DFT results

Within PBEsol, MgPb4Se5 (C2/m) is found to have a conventional cell volume (20 atoms) of 536.5 Å³ and a volume per atom of 26.83 Å³. InSn (P4/mmm) was studied in PBEsol+SOC, where its cell volume (Z = 1) equals 52.29 Å³.